Simulation summary

tetragonal NbRb2SCl5 (I4mm, no. 107) | r2SCAN+rVV10 | formation energy relative to the convex hull 0.0 meV/atom | cohesion energy 3.89 eV/atom | density ρ 3.20 g/cm3
Ti2Ru3PtAl2 (P4/mmm) | OFR2 | density of states N(E) averaged over approximately E_F ± 0.2 eV 0.255 states/eV per atom
orthorhombic NbCaNaO4 (Cmcm, no. 63) | r²SCAN | hole mass along the a-axis 0.95 m_0 | hole mass parallel to the c-axis 3.3 m_0 | hole effective mass along the b axis 9.5 m_0
rhombohedral Cr2ZnBaO8 (R-3, no. 148), 300 K | r²SCAN | phonon frequency below which 50% of the heat is carried 48 cm⁻¹ | phonon frequency below which 90% of the heat is carried 165 cm⁻¹
cubic Sr4P2Se (Fd-3m, no. 227), 600 K | r2SCAN+rVV10 | frequency at 50% cumulative lattice thermal conductivity for 100 nm grains 47 cm⁻¹ | frequency at 90% cumulative lattice thermal conductivity for 100 nm grains 111 cm⁻¹
film of orthorhombic Zr3AlN(001) on cubic LaH2(111) | r2SCAN+rVV10 | interface separation energy 1.72 J/m^2 | minimum atom–atom distance between film and substrate 1.98 angstrom | Φ(Zr3AlN) − Φ(LaH2) 1.37 eV
tetragonal ZrO2 (P42/nmc, no. 137) | r²SCAN | formation energy relative to the convex hull 27 meV/atom | cohesion energy 7.51 eV/atom | density ρ 6.03 g/cm3 [experiment: density 6.1 g/cm³ (tetragonal, theoretical density); ZrO2 (monoclinic, P21/c): cohesive energy 7.562 eV per atom (0 K)]
trigonal BiSiTe3 (P-31m, no. 162), Se dopant on a Te site (Se_Te) | r2SCAN+rVV10 with HSE06 band edges | trap level E_t − E_v (0/2-) 1.17 eV | trap depth E_c − E_t (0/2-) 0.01 eV
TlI-type SnS, Ni interstitial (Ni_i) | r2SCAN+rVV10, against HSE06's band edges | E_C − E_D 0.39 eV | distance of the deepest charge transition level from the closer band edge 0.18 eV
FeRh5Ga6 (Immm) | r²SCAN | volume scaling exponent of the magnetic moment 3.41 | hydrostatic bulk modulus 192 GPa
Pr2AuP3 (Pnma) | r²SCAN | average Bader charge of Pr 1.72 e | average Bader charge of Au -0.50 e | average Bader charge of P -0.98 e
cubic RuYNaH6 (F-43m, no. 216), (111) biaxial strain, ε = -2.4% | HSE06+BSE | E_opt (first bright exciton) 3.605 eV | index of refraction n at a wavelength of 589 nm accounting for electron-hole attraction 2.380
orthorhombic NiLi6O4 (Pmmn, no. 59) | r2SCAN+U shifted to the HSE06 gap | direct absorption onset at α = 1 μm⁻¹ 4.60 eV | theoretical offset of the absorption onset above the band gap 0.62 eV | direct absorption onset at α = 10 μm⁻¹ 4.98 eV | linear absorption coefficient (direct transitions, 589 nm) 0.00 per μm | η_max of an ideal 0.5 μm thick solar cell (direct transitions only) 0.0 %
tetragonal Zn5PtZr (P4/mmm, no. 123) | r²SCAN (remark: metallic, and in good metals electrons carry most of the heat) | K/G 2.30 | v_l 4.54 km s⁻¹ | shear wave velocity 2.38 km s⁻¹ | mean sound velocity v_m 2.66 km s⁻¹ | Debye temperature 310 K | theoretical minimum κ_L 0.79 W m-1 K-1
(010) orthorhombic MgCaBaSbAs surface (Cmc21, no. 36), outermost layer Ba, subsurface Sb, from the bulk band edges | r2SCAN+rVV10 | conduction band minimum below the vacuum level 2.18 eV
tetragonal ZnHf2Mg (P4mm, no. 99) | PBEsol | mean atomic volume 19.4 Å³ per atom
orthorhombic WCs2Se2S2 (Pnma, no. 62) | r²SCAN | mean atomic volume 36.4 Å³ per atom
monoclinic InSbS4 (P2/m, no. 10) | HSE06 + SOC | σ/τ (undoped, best-conducting axis, 600 K) 0.00021 ×10¹⁸ per Ω m s | σ/τ (undoped, best-conducting axis, 900 K) 0.013 ×10¹⁸ per Ω m s | relaxation-time-normalized conductivity at 600 K (undoped, second-highest principal value) 0.00015 ×10¹⁸ per Ω m s | relaxation-time-normalized conductivity at 900 K (undoped, second-highest principal value) 0.012 ×10¹⁸ per Ω m s | undoped σ/τ along the least conducting axis at 600 K 4.9e-05 ×10¹⁸ per Ω m s | undoped σ/τ along the least conducting axis at 900 K 0.0037 ×10¹⁸ per Ω m s
tetragonal In2Ba3O6 (I4/mmm, no. 139), migration of the Ba vacancy, ion charge: 2, path: the easiest | r2SCAN on a learned potential's paths | activation barrier for hopping 1.26 eV
orthorhombic PtNa2O2 (Immm, no. 71) | r²SCAN | density ρ 6.74 g/cm3 | decomposition energy (negative if stable) -30 meV/atom | cohesion energy 3.95 eV/atom
cubic ZrCa6Se8 (Fm-3m, no. 225) | GW (G₀W₀@r2SCAN) | theoretical band gap 3.25 eV
tetragonal HgNa2O2 (I4/mmm, no. 139), n-type conduction | HSE06 + SOC | thermopower at 600 K for a doping level of 1e+18 cm⁻³ -668 μV K⁻¹ | thermopower at 600 K for a doping level of 1e+19 cm⁻³ -470 μV K⁻¹ | thermopower at 600 K for a doping level of 1e+20 cm⁻³ -272 μV K⁻¹ | thermopower at 600 K for a doping level of 1e+21 cm⁻³ -84 μV K⁻¹
ferrielectric InCuP2S6 | HSE06, with r2SCAN's spin-orbit correction | theoretical band gap energy E_g of the photodiode material 2.58 eV
(10-10) hexagonal PbHgSr surface (P63mc, no. 186), outermost layer 2 Sr, subsurface HgPb and, on the other side, outermost layer HgPb, subsurface HgPb | r²SCAN | average surface energy 0.75 J/m^2 | mean surface stress (f_xx + f_yy)/2 (tension positive) 0.3 N/m